DFT results

Rh4Zn3Al in Im-3m
functional: DFT-PBEsol
rigidity modulus: 96 GPa
modulus of elasticity: 249 GPa

Pt in the Ru matrix (T = 900 K)
functional: DFT-r2SCAN
ΔG_seg (bulk → GB): -0.364 eV
E_seg,min: -0.496 eV
volume increase per atom of solute in solid solution: 1.634 Å³

Mn2 Se6 Tl3 U1 in C2/m
functional: r2SCAN+rVV10 shifted to the HSE06 gap
refractive index n_b at 589 nm: 2.58
n(589 nm) nearly ⊥ bc: 2.84
RI at 589 nm (6° from the c axis): 3.42

tolovkite (IrSbS) in P213
functional: r2SCAN+D3(BJ)
lowest optical-branch frequency at the BZ center (negative for an imaginary mode): 111.0 cm⁻¹
average ε_∞: 14.42
zero-frequency electronic refractive index (directional average): 3.798
birefringence Δn (n_e − n_o): 0.000